PBEsol with the coupling to phonons gives BaP₃Zr₂ (P-3m1, no. 164) a Sommerfeld coefficient of 6.15 mJ/(mol K²).
PBEsol with the coupling to phonons predicts that PoTh (Pm-3m, no. 221) has a Sommerfeld coefficient of 2.54 mJ/(mol K²).
PBEsol with the coupling to phonons gives A15 Mo₃Os (Pm-3n, no. 223) a Sommerfeld coefficient of 21.07 mJ/(mol K²).
PBEsol with the coupling to phonons predicts that As₂BaIr₂ (I4/mmm, no. 139) has a Sommerfeld coefficient of 11.47 mJ/(mol K²).
PBEsol with the coupling to phonons predicts that Lu₂NiPd (P4/mmm, no. 123) has a Sommerfeld coefficient of 7.39 mJ/(mol K²).
PBEsol with the coupling to phonons predicts that Ge₂Ir₂Th (P4/nmm, no. 129) has a Sommerfeld coefficient of 12.38 mJ/(mol K²).
PBEsol with the coupling to phonons gives BaRhSb₂ (Cmcm, no. 63) a Sommerfeld coefficient of 6.27 mJ/(mol K²).
PBEsol with the coupling to phonons gives molybdenum dihydride (Fm-3m, no. 225) a Sommerfeld coefficient of 5.21 mJ/(mol K²).